First-principles data

a dielectric-dependent hybrid + spin-orbit coupling gives β-In0.25Ga1.75O3/β-Al1.5Ga0.5O3 on β-Al0.25Ga1.75O3(010) an electron barrier from the first layer into the second layer of 1.72 eV, a computed E_g(first layer) of 4.88 eV and a computed E_g(second layer) of 6.71 eV. HSE06 + spin-orbit coupling gives the AlSb0.25As0.75/Ga0.5In0.5As heterojunction, coherently strained to (001)-oriented InP an electron barrier from the first layer into the second layer of -0.669 eV, a hole barrier from the first layer into the second layer of -0.178 eV, a computed E_g(first layer) of 1.500 eV and a computed E_g(second layer) of 0.652 eV. HSE06 + spin-orbit coupling predicts that the Ga0.75In0.25As/Al0.4375In0.5625As heterojunction, coherently strained to (001)-oriented In0.375Al0.625As has an electron barrier from the first layer into the second layer of 0.339 eV, a hole barrier from the first layer into the second layer of 0.228 eV, a computed E_g(first layer) of 0.750 eV and a computed E_g(second layer) of 1.32 eV. HSE06 + spin-orbit coupling predicts that the Ge0.5625Si0.4375/Sn0.0625Si0.9375 heterojunction, coherently strained to (001)-oriented Si has an electron barrier from the first layer into the second layer of -0.220 eV, a hole barrier from the first layer into the second layer of 0.332 eV, a computed E_g(first layer) of 0.733 eV and a computed E_g(second layer) of 0.846 eV.